Sr8Al7 (P213) by DFT (r2SCAN) => energy above hull (E_hull) 0.0 meV per atom, atomization energy per atom 2.88 eV per atom, Fermi-level density of states 0.18 per eV per atom, band-structure Sommerfeld coefficient γ_band 6.5 mJ/(mol K²), ρ_calc 2.85 g/cm3
MgY3Ir2RhZn2 (Amm2) by PBEsol+DMFT => electronic specific heat coefficient 11.358 mJ/(mol K²)
SrGaIrO6 (P312) by DFT (r2SCAN) => energy above hull (E_hull) 76 meV per atom, atomization energy per atom 4.80 eV per atom, Fermi-level density of states 0.40 per eV per atom, band-structure Sommerfeld coefficient γ_band 8.46 mJ/(mol K²), ρ_calc 6.02 g/cm3, heat of formation with spin-orbit effects included -1.611 eV per atom
CuC2N2S2 (P-1) by PBEsol+DMFT (remark: not the ground state) => electronic specific heat coefficient 11.158 mJ/(mol K²)
amorphous Zn73Al27 oxide by r²SCAN+rVV10 (remark: a learned potential made the glass) => phonon entropy S_ph (T = 300 K) 2.51 k_B per atom, zero point energy E_ZP 67.8 meV per atom
chalcopyrite MgSiAs2 (I-42d) by DFT (r2SCAN) => mean linear expansion coefficient α at room temperature 4.381 10⁻⁶/K, mean Gruneisen parameter ⟨γ⟩ (300 K) 0.550, C_p(300 K) 88.72 J/(mol K), S(298.15 K) 113.08 J/(mol K)
VWPt4 (P4/mmm) by DFT (r2SCAN) => energy above hull (E_hull) 33 meV per atom, atomization energy per atom 6.34 eV per atom, Fermi-level density of states 0.61 per eV per atom, band-structure Sommerfeld coefficient γ_band 8.64 mJ/(mol K²), ρ_calc 18.74 g/cm3, heat of formation with spin-orbit effects included -0.425 eV per atom
CaSnWO6 (P-31c) by DFT (r2SCAN) => vibrational entropy at 50 K 15.3 J/(mol K), vibrational entropy at 100 K 48.6 J/(mol K), vibrational entropy at 200 K 118.8 J/(mol K), vibrational entropy at 298 K 179.1 J/(mol K), vibrational entropy at 600 K 312.3 J/(mol K), vibrational entropy at 1000 K 421.2 J/(mol K)
Ta3FeRu4 (Pmmm) by DFT (r2SCAN) => energy above hull (E_hull) 35 meV per atom, atomization energy per atom 7.05 eV per atom, Fermi-level density of states 0.46 per eV per atom, band-structure Sommerfeld coefficient γ_band 8.64 mJ/(mol K²), ρ_calc 13.79 g/cm3, heat of formation with spin-orbit effects included -0.343 eV per atom
Co3NiAg2Al15 (Cm) by PBEsol+DMFT => electronic specific heat coefficient 37.53 mJ/(mol K²)
HfZrMoNi (F-43m) by DFT (r2SCAN) => energy above hull (E_hull) 107 meV per atom, atomization energy per atom 5.78 eV per atom, Fermi-level density of states 0.49 per eV per atom, band-structure Sommerfeld coefficient γ_band 4.68 mJ/(mol K²), ρ_calc 10.29 g/cm3, heat of formation with spin-orbit effects included -0.198 eV per atom
PuTc4As2 (Cmmm) by DFT (r2SCAN) => energy above hull (E_hull) 0.0 meV per atom, atomization energy per atom 5.38 eV per atom, Fermi-level density of states 0.26 per eV per atom, band-structure Sommerfeld coefficient γ_band 4.34 mJ/(mol K²), ρ_calc 10.96 g/cm3, heat of formation with spin-orbit effects included -0.508 eV per atom
Ca2Al2Se5 (P-3m1) by r²SCAN+rVV10 => vibrational entropy at 50 K 32.4 J/(mol K), vibrational entropy at 100 K 100.8 J/(mol K), vibrational entropy at 200 K 215.1 J/(mol K), vibrational entropy at 298 K 294.3 J/(mol K), vibrational entropy at 600 K 444.6 J/(mol K), vibrational entropy at 1000 K 558.0 J/(mol K)
scheelite-type BaWO4 (I41/a) by DFT (r2SCAN) => mass density at room temperature 6.25 g/cm3, static bulk modulus B_0 63 GPa, volumetric elastic modulus at 0 K 62 GPa, volumetric elastic modulus at room temperature 60 GPa, isobaric heat capacity at room temperature 117.6 J/(mol K), gravimetric heat capacity (T = 300 K) 0.305 J g⁻¹ K⁻¹; vs lab value: density 6.4 g/cm³ (tetragonal), bulk modulus 57 GPa, heat capacity 133.8 J/(mol K) (298 K)
InAlO3 (R-3) by DFT (r2SCAN) => lowest zone-center optical phonon frequency (negative if imaginary) 149.1 cm^-1, mean linear expansion coefficient α at room temperature 5.753 10⁻⁶/K, mean Gruneisen parameter ⟨γ⟩ (300 K) 1.278, C_p(300 K) 90.50 J/(mol K), S(298.15 K) 76.90 J/(mol K)
Nb6Ru5Cu (Immm) by DFT (r2SCAN) => energy above hull (E_hull) 102 meV per atom, atomization energy per atom 6.34 eV per atom, Fermi-level density of states 0.90 per eV per atom, band-structure Sommerfeld coefficient γ_band 25.4 mJ/(mol K²), ρ_calc 9.96 g/cm3
Y2TiLi6 (P6/mmm) by PBEsol+DMFT => electronic specific heat coefficient 44.658 mJ/(mol K²)
Sc5Ru2 (C2/c) by DFT (r2SCAN) => energy above hull (E_hull) 39 meV per atom, atomization energy per atom 5.08 eV per atom, Fermi-level density of states 0.83 per eV per atom, band-structure Sommerfeld coefficient γ_band 13.65 mJ/(mol K²), ρ_calc 4.86 g/cm3
NiPt2Zn3 (P-3m1) by DFT (r2SCAN) => energy above hull (E_hull) 42 meV per atom, atomization energy per atom 3.88 eV per atom, Fermi-level density of states 0.38 per eV per atom, band-structure Sommerfeld coefficient γ_band 5.34 mJ/(mol K²), ρ_calc 13.31 g/cm3, heat of formation with spin-orbit effects included -0.449 eV per atom
LaIr3Sn2 (P6/mmm) by DFT (r2SCAN) => energy above hull (E_hull) 75 meV per atom, atomization energy per atom 5.80 eV per atom, Fermi-level density of states 0.46 per eV per atom, band-structure Sommerfeld coefficient γ_band 6.48 mJ/(mol K²), ρ_calc 13.08 g/cm3, heat of formation with spin-orbit effects included -0.471 eV per atom
TaNi7 (Fm-3m) by PBEsol+DMFT => electronic specific heat coefficient 45.456 mJ/(mol K²)
V3N (P6322) by PBEsol+DMFT => electronic specific heat coefficient 17.752 mJ/(mol K²)
YPtAuZn (R3m) by DFT (r2SCAN) => energy above hull (E_hull) 71 meV per atom, atomization energy per atom 4.51 eV per atom, Fermi-level density of states 0.46 per eV per atom, band-structure Sommerfeld coefficient γ_band 4.36 mJ/(mol K²), ρ_calc 11.65 g/cm3, heat of formation with spin-orbit effects included -0.832 eV per atom
K3Ta3O6(BO3)2 (P-62m) by DFT (r2SCAN) => constant-volume heat capacity (Cv, 50 K) 76 J/(mol K), constant-volume heat capacity (Cv, 100 K) 184 J/(mol K), constant-volume heat capacity (Cv, 200 K) 302 J/(mol K), constant-volume heat capacity (Cv, 298 K) 364 J/(mol K), constant-volume heat capacity (Cv, 600 K) 446 J/(mol K), constant-volume heat capacity (Cv, 1000 K) 476 J/(mol K)
CuAl (Cu → Pd substitution at 2 of 10 Cu sites) by DFT (r2SCAN) => relative formation volume ΔV_f/V_elements 0.330 %, heat of formation (ΔH_form) -0.366 eV/atom, energy above the convex hull of competing phases 0.013 eV/atom
Y3Zn3Ga (Imm2) by DFT (r2SCAN) => energy above hull (E_hull) 52 meV per atom, atomization energy per atom 3.27 eV per atom, Fermi-level density of states 0.75 per eV per atom, band-structure Sommerfeld coefficient γ_band 12.39 mJ/(mol K²), ρ_calc 5.72 g/cm3
Fe3GaSn2 (P6/mmm) by PBEsol+DMFT (remark: not the ground state) => electronic specific heat coefficient 165.24 mJ/(mol K²)
Ga3Al11 (Immm) by DFT (r2SCAN) => energy above hull (E_hull) 145 meV per atom, atomization energy per atom 3.29 eV per atom, Fermi-level density of states 0.35 per eV per atom, band-structure Sommerfeld coefficient γ_band 11.6 mJ/(mol K²), ρ_calc 3.39 g/cm3
LaSeS (P4/nmm) by DFT (r2SCAN) => energy above hull (E_hull) 32 meV per atom, atomization energy per atom 5.21 eV per atom, Fermi-level density of states 0.15 per eV per atom, band-structure Sommerfeld coefficient γ_band 1.08 mJ/(mol K²), ρ_calc 5.71 g/cm3
Cs3Ta(O2)4 (I-42m) by DFT (r2SCAN) => vibrational entropy at 50 K 71 J/(mol K), vibrational entropy at 100 K 152 J/(mol K), vibrational entropy at 200 K 275 J/(mol K), vibrational entropy at 298 K 364 J/(mol K), vibrational entropy at 600 K 547 J/(mol K), vibrational entropy at 1000 K 694 J/(mol K)
CrTi6S12 (C2/m) by DFT (r2SCAN) => energy above hull (E_hull) 1 meV per atom, atomization energy per atom 5.03 eV per atom, Fermi-level density of states 0.36 per eV per atom, band-structure Sommerfeld coefficient γ_band 16.1 mJ/(mol K²), ρ_calc 3.40 g/cm3
Zr2SnP (R3m) by DFT (r2SCAN) => energy above hull (E_hull) 66 meV per atom, atomization energy per atom 5.55 eV per atom, Fermi-level density of states 0.46 per eV per atom, band-structure Sommerfeld coefficient γ_band 4.36 mJ/(mol K²), ρ_calc 6.50 g/cm3, heat of formation with spin-orbit effects included -1.040 eV per atom